Computed values

CaPt(BO₃)₂ in #148 (for T = 600 K) was studied in r2SCAN meta-GGA, where its median velocity of phonons carrying heat along the best-conducting direction equals 2.7 km s⁻¹ and its median heat-carrier lifetime in the most thermally conductive direction equals 6.8 ps.

BaNb₈O₁₄ in #55 was studied in r2SCAN meta-GGA, where its root mean square displacement (RMSD) of Ba along the crystallographic a axis at 298 K equals 0.074 angstrom, its rms vibrational amplitude of Ba in the b direction at 298 K equals 0.078 angstrom, its rms vibrational amplitude of barium in the c direction at 298 K equals 0.082 angstrom, its root mean square displacement (RMSD) of Nb along the crystallographic a axis at 298 K equals 0.055 angstrom, its rms vibrational amplitude of Nb in the b direction at 298 K equals 0.052 angstrom and its rms vibrational amplitude of niobium in the c direction at 298 K equals 0.051 angstrom.

Ca6Mg2In in P-3m1 was studied in r2SCAN meta-GGA, where its Bader volume averaged over Ca sites equals 21.8 Å³, its Bader volume averaged over Mg sites equals 59.4 Å³ and its Bader volume averaged over In sites equals 56.6 Å³.

Within r2SCAN+rVV10, CsGdZnTeSe₂ in #63 is found to have a barycentre of the filled part of the Zn 3d band referenced to the valence band edge Ev of -6.57 eV, a number of electrons in occupied 5s states per Te atom of 1.8, a barycentre of the filled part of the Te 5s band referenced to the valence band edge Ev of -10.63 eV, a number of electrons in occupied 5p states per Te atom of 4.9, a barycentre of the filled part of the Te 5p band referenced to the valence band edge Ev of -1.87 eV and a number of electrons in occupied 4p states per Se atom of 4.9.

The (011) surface of Rb₃PO₄ (trirubidium phosphate) in #62 (top layer Rb, then Rb and O, from the bulk band edges) was studied in HSE06 hybrid DFT, where its surface ionisation energy equals 4.60 eV.

Within r2SCAN+rVV10, Pb₂O₃ (lead sesquioxide) in #148 (for T = 300 K) is found to have a Λ_median of heat-carrying phonons of 37 nm, a v_median of heat-carrying phonons of 1.7 km s⁻¹ and a median τ of heat-carrying phonons of 19 ps.

alumotantite (aluminium tantalate) was studied in r2SCAN, from the elastic constants, where its polycrystalline longitudinal sound velocity equals 7.76 km s⁻¹, its polycrystalline transverse sound velocity equals 4.36 km s⁻¹ and its ΘD (elastic) equals 667 K.

Sc₄PSeS₂ in #10 was studied in r2SCAN meta-GGA, where its elastic modulus c44 equals 78.5 GPa, its elastic modulus c55 equals 77.6 GPa, its elastic modulus c66 equals 61.7 GPa, its elastic modulus c15 equals -22.6 GPa, its elastic modulus c25 equals 23.6 GPa and its elastic modulus c35 equals 1.1 GPa.

Within r2SCAN meta-GGA, CaLaNi4 in F-43m is found to have a cell volume per atom of 15.6 A^3/atom.

Within r2SCAN meta-GGA, BaZnGa in #12 is found to have a main component Vzz of the EFG tensor at Ba of 6.36 ×10²¹ V/m², a η of the EFG at Ba of 0.20, an absolute value of the nuclear quadrupole coupling constant of barium of 36.3 MHz, a frequency of the uppermost Ba NQR line of 18.3 MHz, a main component Vzz of the EFG tensor at Zn of 4.84 ×10²¹ V/m² and a η of the EFG at Zn of 0.47.

Within r2SCAN meta-GGA, CaLaPb₆ in #225 is found to have a cell volume per atom of 30.0 A^3/atom.

Ti₃V₂O₉ in #15 was studied in HSE06 hybrid DFT, where its calculated bandgap equals 2.32 eV.

Within r2SCAN meta-GGA, Ca₃ScIn₁₂ in #123 is found to have an intensity reflection coefficient at 450 nm of 75 %, an intensity reflection coefficient at 550 nm of 80 %, an intensity reflection coefficient at 633 nm of 81 % and an intensity reflection coefficient at 650 nm of 81 %.

Within r2SCAN with HSE06 band edges, Y₃Os on top of amorphous SiO₂ (remark: a learned potential made the glass; doubtful) is found to have a Schottky barrier Φp of 6.077 eV.

Within HSE06 hybrid DFT, the point defect V_O in KNaSmTaO₅ in #129 (Wyckoff position 8j (0.02, 0.02, 0.67)) (remark: further charges may be stable; 4f levels left out) is found to have a (0/2+) level relative to the valence band maximum of 3.99 eV and a (0/2+) level's depth below the conduction band minimum of 1.09 eV.

Within r2SCAN meta-GGA, Li₃BP₂O₈ in #2 is found to have an elastic modulus c11 of 116 GPa, an elastic modulus c12 of 52.7 GPa, an elastic modulus c13 of 54.6 GPa, an elastic modulus c22 of 120 GPa, an elastic modulus c23 of 40.7 GPa and an elastic modulus c33 of 151 GPa.

CuSiBiS in #160 was studied in MACE-MPA-0+D3(BJ) (machine-learned potential), where its elastic stiffness coefficient c44 equals 15.82 GPa, its isotropic Poisson ratio (VRH) equals 0.354, its polycrystalline longitudinal elastic wave velocity vl equals 3.870 km s⁻¹, its transverse sound velocity vt of the polycrystalline aggregate equals 1.841 km s⁻¹ and its θD from elastic constants equals 218.4 K.

YbGa₂H₂ in #164 was studied in r2SCAN meta-GGA, where its intensity reflection coefficient at 450 nm equals 44 %, its intensity reflection coefficient at 550 nm equals 43 %, its intensity reflection coefficient at 633 nm equals 42 % and its intensity reflection coefficient at 650 nm equals 41 %.

Ba₂MoO₅ in #107 was studied in r2SCAN meta-GGA, where its conduction-band density-of-states effective mass equals 3.1 m₀, its effective density of states at the conduction band edge at 300 K equals 1.4e+20 cm^-3, its energy of the next conduction band above the lowest one equals 0.84 eV, its mh equals 12 m₀, its m*_DOS,h equals 18 m₀ and its 300 K effective density of valence-band states NV equals 1.9e+21 cm^-3.

Au₈Sn₂Ge in #12 was studied in r2SCAN meta-GGA, where its calculated SOC-corrected band gap equals 0.00 eV.

Sc₃CoAu in #69 was studied in r2SCAN meta-GGA, where its intraband plasma frequency equals 2.38 eV, its r.m.s. Fermi speed equals 2.58 ×10⁵ m/s, its ρλ equals 24.3 ×10⁻¹⁶ Ω m², its lowest Drude plasma frequency equals 1.82 eV, its max. plasma freq. equals 2.79 eV and its ρλ product along the best axis equals 20.9 ×10⁻¹⁶ Ω m².

Rb2KCdF5 in Immm was studied in r2SCAN meta-GGA, where its avg. Bader charge (Rb) equals 0.89 e, its avg. Bader charge (K) equals 0.92 e, its avg. Bader charge (Cd) equals 1.46 e and its avg. Bader charge (F) equals -0.83 e.

Ag₁₆In₁₆TeSe₁₆S₁₅ in #3 was studied in HSEsol, where its formation enthalpy equals -0.53 eV atom⁻¹.

SrPtF₆ in #163 was studied in r2SCAN meta-GGA (remark: has imaginary modes; without LO-TO splitting), where its maximum zone-center phonon frequency (no LO-TO splitting) equals 634 1/cm.

BaSrCa₁₄ in #38 was studied in r2SCAN meta-GGA, where its cell volume per atom equals 45.3 A^3/atom.

Within r2SCAN meta-GGA, V₃Pd₆ZnCd₂ in #65 is found to have a spin polarisation near the Fermi level of 34.09 % and a highest spin magnetic moment among all atomic sites of 1.559 μB.

Si on Ga's site in orthorhombic LaGaO3 in Pnma was studied in DD-RSH-CAM (remark: further charges may be stable), where its (0/+) level relative to the valence band maximum equals 6.47 eV and its donor ionization energy (0/+) equals 0.00 eV.

Co₂Sn₃Pb in #42 (P = 8 GPa) was studied in DFT (PBEsol), where its lowest zone-center optical phonon frequency (negative if imaginary) equals 106.5 1/cm.

A disordered solid solution of Pb₀.₂₅₅Sr₀.₇₄₅S in #225 was studied in r2SCAN+rVV10, where its cell volume per atom equals 27.0 A^3/atom.

NiCuAl in #63 was studied in r2SCAN meta-GGA, where its cell volume per atom equals 11.7 A^3/atom.

the single-layer WSe₂/TiN(100) interface was studied in r2SCAN+rVV10 with HSE06 band edges (remark: this method failed a lab check: a barrier's change between two contacts, against spectra), where its Schottky barrier Φn equals 0.186 eV and its Schottky barrier Φp equals 1.564 eV.

Within r2SCAN+rVV10, C₂₀H₂₀Cl₄I₂N₄ in #2 is found to have a B/G of 3.03, a P-wave velocity VP of 2.98 km s⁻¹, a transverse sound velocity of 1.43 km s⁻¹, a vm of 1.60 km s⁻¹, a Debye characteristic temperature of 212 K and a minimum lattice thermal conductivity of 0.64 W/(m·K).